Computed values

compound; symmetry; method; net moment per formula unit [μB]
Na2ThAs2; Pnma; DFT-r2SCAN; 0.00